DFT results

At the DFT (r2SCAN) level, tetragonal NaPt4Ge4 (I422) shows a unit cell volume (18 atoms) of 349.4 Å³.
At the hybrid DFT (HSE06) level, LaAlWO6 (P312) shows a unit cell volume of 114.9 Å³, a number of formula units Z of 1 and a volume per atom of 12.77 Å³.
At the DFT (PBEsol) level, tetragonal K10PdPtAg2O4 (I4/mmm) shows a cell volume V of 1029 Å³ and a number of atoms in the cell of 36.
At the HSE06+D3 level, orthorhombic InSbO2S (Pnma) shows a unit cell volume (Z = 4) of 318.4 Å³.